Computed values

RbLiMnO₂ (space group Amm2) by r2SCAN → net magnetization 0.0 μB per atom
InMo₃Se₃ (space group P6₃/m) by r2SCAN → net magnetization 0.0 μB per atom
Ac(CN₂)Cl (space group P2₁/m) by r2SCAN → net magnetization 0.0 μB per atom
ScRh4Al3 (space group Im-3m) by r2SCAN → net magnetization 0.0 μB per atom
Ca₂Co₄GaP₃ (space group Amm2) by r2SCAN → net magnetization 0.0 μB per atom
CdAlPS (space group Pmm2) by r²SCANh → net magnetization 0.0 μB per atom
Li₉Zn₂P₂F₇ (space group Cmcm) by r2SCAN → net magnetization 0.0 μB per atom
MoAg₂ (space group Immm) by r2SCAN → net magnetization 0.3 μB per atom
KSrAu₂Sb₂ (space group P6̄m2) by r²SCAN+rVV10 → net magnetization 0.0 μB per atom
ordered Rb₁.₅Na₀.₅O (space group Ibam) by r²SCAN+rVV10 → net magnetization 0.0 μB per atom
Li₃CaC₂ (space group P1̄) by r2SCAN → net magnetization 0.0 μB per atom
Zn2SiS4 (space group Pmn21) by r²SCANh → net magnetization 0.0 μB per atom
wurtzite LiBr by r²SCAN+rVV10 → net magnetization 0.0 μB per atom
Mg₃MoO₆ (space group R3) by r²SCAN+rVV10 → net magnetization 0.0 μB per atom
CsPd₂Si₂ (space group I4/mmm) by r2SCAN → net magnetization 0.0 μB per atom
YNiSi₃ (space group Cmmm) by r2SCAN → net magnetization 0.0 μB per atom
β-TiBr₃ by r²SCAN+rVV10 → net magnetization 0.0 μB per atom
K₃Ag₃N₂ (space group R3̄m) by r2SCAN → net magnetization 0.0 μB per atom
AgCoCrF6 (space group Pc) by r²SCAN+U → net magnetization 0.7 μB per atom
ZnSn(BO₃)₂ (space group R3̄) by HSE06 → net magnetization 0.0 μB per atom
RbMnTi₂O₆ (space group C2/m) by r²SCAN+U+rVV10 → net magnetization 0.0 μB per atom
stannite-type Cu₂ZnGeS₄ by HSE06 → net magnetization 0.0 μB per atom
Cs₂NiFeO₄ (space group Cmc2₁) by r²SCAN+rVV10 (remark: the magnetic order is undecided) → net magnetization 0.2 μB per atom
Cs2LiCl3 (space group Cmcm) by r²SCAN+rVV10 → net magnetization 0.0 μB per atom